According to Boltzmann equation in r²SCAN+rVV10, Cu2SiSe3 in Cc, monoclinic has a κ_lat anisotropy (most conductive over least conductive direction) at T = 300 K in r2SCAN with a dispersion correction of 1.1, a lowest directional κ_L at 300 K (r2SCAN+vdW) of 3.80 W/mK, a mean phonon Γ/ω (r2SCAN+vdW, 300 K) of 3.3 % and a κ_l,avg (300 K, phonon BTE, r2SCAN) of 3.99 W/mK.